We ran r2SCAN+rVV10 on Sc2BiSe in P6_3/mmc, No. 194 and found that its compression modulus is 76 GPa.
We ran DFT (r2SCAN) on Nb5RuPt4 in P4/mmm, No. 123 and found that its compression modulus is 245 GPa.
When fergusonite neodymium niobate is calculated with DFT (r2SCAN), the compression modulus is 125 GPa.
We ran DFT (r2SCAN) on 9R-silicon and found that its compression modulus is 97 GPa. Measurements on Si (diamond structure, Fd-3m) find a bulk modulus of 102 GPa (single crystal).
When Hf4C3 in Pm-3m, No. 221 is calculated with DFT (r2SCAN), the compression modulus is 216 GPa.
We ran r2SCAN+rVV10 on Gd6FeBi2 in P-62m, No. 189 and found that its compression modulus is 58 GPa.
When CaLaAu3 in Cmcm, No. 63 is calculated with DFT (r2SCAN), the compression modulus is 67 GPa.
When KC6O3NH2Cl2 in P-1 is calculated with r2SCAN+rVV10, the compression modulus is 12 GPa.
We ran DFT (r2SCAN) on Mn13Si2 in P-1 and found that its compression modulus is 58 GPa.
When LaVN3 in P1, No. 1 is calculated with DFT (r2SCAN), the compression modulus is 109 GPa.
We ran hybrid DFT (HSE06) on BaSrAuSb in F-43m and found that its compression modulus is 35 GPa.
We ran DFT (PBEsol) on LiTaOsPb in F-43m, No. 216 and found that its compression modulus is 176 GPa.
We ran DFT (r2SCAN) on Ti2WAl in P4/mmm, No. 123 and found that its compression modulus is 153 GPa.
When Ta3Ni2Pt3 in Immm is calculated with DFT (r2SCAN), the compression modulus is 257 GPa.
When YCu2Si in P6_3/mmc, No. 194 is calculated with hybrid DFT (HSE06), the compression modulus is 100 GPa.
We ran DFT (PBEsol) on Ru11Rh3 in P3m1, No. 156 and found that its compression modulus is 335 GPa.
We ran MACE-MPA-0 (machine-learned potential) on rock-salt barium sulphide in Fm-3m, No. 225 and found that its compression modulus is 44 GPa. Measurements on it find a bulk modulus of 55.6 GPa.
When SrPd2GeSi in I4mm, No. 107 is calculated with DFT (r2SCAN), the compression modulus is 92 GPa.
We ran r2SCAN+rVV10 on Cs2B12Br12 in R-3, No. 148 and found that its compression modulus is 10 GPa.
We ran PET-OMat-S (machine-learned potential) on LiYbAg2SbP in P-3m1, No. 164 ((2,2) superlattice) and found that its compression modulus is 72 GPa.
When LaZn3Ga in I4mm, No. 107 is calculated with PET-OMat-S (machine-learned potential), the compression modulus is 67 GPa.
We ran PET-MAD-S 1.6 (machine-learned potential) on CaPt2AlGa in P4/nmm, No. 129 (using the CaPt2AlSi cell parameters) and found that its compression modulus is 116 GPa.
When ZrVAl6 in P4/mmm, No. 123 is calculated with DFT (r2SCAN), the compression modulus is 119 GPa.
We ran DFT (r2SCAN) on ordered ZnTe0.75Se0.25 in R3m, No. 160 and found that its compression modulus is 53 GPa.